Calculated properties

| Compound | Symmetry | Case | Functional | Remark | Result |
|---|---|---|---|---|---|
| NaBa4B3N6 | No. 229 | electron carriers | r2SCAN + spin-orbit coupling | - | peak thermoelectric power factor per relaxation time at 300 K 12 ×10¹⁰ W/(m K² s); peak thermoelectric power factor per relaxation time at 600 K 39 ×10¹⁰ W/(m K² s); peak thermoelectric power factor per relaxation time at 900 K 68 ×10¹⁰ W/(m K² s) |
| TiFe3Rh4 | No. 123 | - | r²SCAN | - | shortest Fe–Rh bond length 2.60 angstrom; shortest Ti–Rh bond length 2.62 angstrom |
| PdPt3Cu6 | P21/m | - | r2SCAN+DMFT at 600 K with a fixed double counting | - | percentage of magnetic-ion-derived states at the poorer edge of the DMFT gap E_g, reported as 0 if E_g is zero or set by a wide band 0.00 % |
| Ca3Au4Bi | R-3m | - | r²SCAN | metallic, and in good metals electrons carry most of the heat | B/G ratio 3.14; longitudinal sound velocity v_L 2.85 km/s; shear wave velocity 1.35 km/s; Debye-averaged speed of sound 1.52 km/s; Debye temperature T_D 158 K; amorphous limit of the lattice thermal conductivity 0.38 W/mK |
| Ti3S3Se2Te | No. 146 | - | LDA | without LO-TO splitting | top zone-centre optical mode 376 cm-1 |
| YPt4Ag | No. 216 | - | r²SCAN | - | volume per atom 17.7 Å³ per atom |
| Sn3BiAs4 | Cmmm | - | r2SCAN+rVV10 | - | optical dielectric constant (real part, 633 nm) -31; ε_2 at 633 nm 38 |
| K3RbBeAs2 | No. 160 | - | PBEsol0 | - | calculated minimum direct band gap 2.150 eV |
| L12 TiPd3 | Pm-3m | Pt substituting for Ti, 1 in 8 | GGA-PBEsol | - | substitution energy 2.34 eV |
| Rh2SnS3 | No. 164 | - | r²SCAN | - | enthalpy of formation -0.53 eV/atom |
| Zn2SnTe4 | No. 111 | - | HISS+SOC | - | harmonic average of the effective mass of holes over crystal directions 0.203 m₀ |
| Mn3Rh4Ga | No. 139 | - | r²SCAN | - | calculated bandgap 0.00 eV |